DFT results

r²SCAN run on ZrFeZn (Imma) finished: ρ × λ (worst axis) = 14.9 ×10⁻¹⁶ Ω m², transport spin polarization = 34 %
r²SCAN run on Sc₃Ni₈Bi (P3m1) finished: ρ × λ (worst axis) = 43.8 ×10⁻¹⁶ Ω m²